DFT results

When Ta₄AuC₂P in P6̄m2 is calculated with DFT (r2SCAN), the electric field gradient asymmetry η at the carbon nucleus is 0.00 and the electric field gradient asymmetry η at the phosphorus nucleus is 0.00.
When Hf₂RuIr in P4/mmm is calculated with DFT (r2SCAN), the electric field gradient asymmetry η at the hafnium nucleus is 0.00 and the electric field gradient asymmetry η at the ruthenium nucleus is 0.00.
When Ba₄GaN in C2/m is calculated with r2SCAN+rVV10, the electric field gradient asymmetry η at the gallium nucleus is 0.90 and the electric field gradient asymmetry η at the nitrogen nucleus is 0.65.
When Co₂PtSe₄ in Fd3̄m is calculated with DFT (r2SCAN), the electric field gradient asymmetry η at the selenium nucleus is 0.00.
When WPt₂ in I4/mmm is calculated with DFT (r2SCAN), the electric field gradient asymmetry η at the tungsten nucleus is 0.00.
When TiCoNi₂ in P4/mmm is calculated with DFT (r2SCAN), the electric field gradient asymmetry η at the nickel nucleus is 0.20, the abs(CQ) for Ni is 6.47 MHz and the highest NQR transition frequency for Ni is 3.26 MHz.
We ran DFT (r2SCAN) on HfNiPt6 in P4/mmm and found that its electric field gradient asymmetry η at the hafnium nucleus is 0.00, its electric field gradient Vzz at Ni is -9.53 ×10²¹ V/m² and its electric field gradient asymmetry η at the nickel nucleus is 0.00.
When V₃AlH₃ in Pm3̄n is calculated with DFT (r2SCAN), the electric field gradient asymmetry η at the hydrogen nucleus is 0.00, the abs(CQ) for H is 0.039 MHz and the highest NQR transition frequency for H is 0.030 MHz.
When La₁₂MgNi₆ in Im3̄ is calculated with DFT (r2SCAN), the electric field gradient asymmetry η at the nickel nucleus is 0.49, the abs(CQ) for Ni is 26.3 MHz and the highest NQR transition frequency for Ni is 13.7 MHz.
When LiSmCu2P2 in P-3m1 is calculated with DFT (r2SCAN), the electric field gradient asymmetry η at the phosphorus nucleus is 0.00.